Calculated properties

Compound  Symmetry  Case  Theory  Result
NiMgP2O7  C2, no. 5  -  r²SCAN+U  mean field temperature 6.3 K; Curie Weiss temperature -6.3 K
lutetium aluminum carbide (LuAl3C3)  P6_3/mmc, no. 194  valence-band holes  HSE06+SOC  highest power factor over relaxation time (300 K) 4.5 ×10¹⁰ W/(m K² s)
thallium zinc tin sulfide (Tl2ZnSnS4)  I-42m, no. 121  -  HSE06  calculated least direct gap 1.36 eV
NbIr3Al2 intermetallic  P4/mmm, no. 123  -  r²SCAN  interband ε2 (3 eV) 15; interband ε2 (5 eV) 11